Computed values

Eu2DyNbO6 [I4/m] by r2SCAN → E_form -3.35 eV atom⁻¹
TaWMo2As4 [Amm2] by optPBE-vdW (remark: doubtful: it includes the strain energy of another functional's geometry) → E_form -0.14 eV atom⁻¹
Cs4RuO5 [C2] by r2SCAN → E_form -1.45 eV atom⁻¹
Pb2As2O5 [P21/c] by r2SCAN → E_form -1.35 eV atom⁻¹
ScSbSe [I4/mmm] by LDA (remark: doubtful: it includes the strain energy of another functional's geometry) → E_form -1.08 eV atom⁻¹
Ni2BiS [Pmma] by r2SCAN+rVV10 → E_form -0.25 eV atom⁻¹
mackinawite (FeS), no spin by r2SCAN → E_form -0.31 eV atom⁻¹; vs measured: FeS (α, P-62c): formation enthalpy -96.2 kJ/mol, or -0.499 eV/atom (298 K)
ZnGaSnSb3 [Cm] by r2SCAN+rVV10 → E_form -0.12 eV atom⁻¹
Nb2Co3 [I4/mmm] by r2SCAN (remark: doubtful: a missing or small moment may come from starting with too little spin, or none) → E_form 0.07 eV atom⁻¹
Bi2NpMoO8 [Cmmm] by r2SCAN → E_form -2.05 eV atom⁻¹
BaSr2Pt [Cc] by r2SCAN → E_form -0.56 eV atom⁻¹
ordered W0.125Mo0.875F6 [Immm] by HSE06+D3 → E_form -2.48 eV atom⁻¹
Zr3Nb2Sn2Si [I4/m] by r2SCAN → E_form -0.57 eV atom⁻¹
La3Al4Sn2 [P-62m] by r2SCAN → E_form -0.58 eV atom⁻¹
Ta6CN5 [Amm2] by PBEsol → E_form -1.20 eV atom⁻¹
Cu2GeTe3 [Cm] by r2SCAN → E_form -0.07 eV atom⁻¹; vs measured: Cu2GeTe3 (phase not stated): formation enthalpy -92 kJ/mol, or -0.159 eV/atom (298 K, EMF)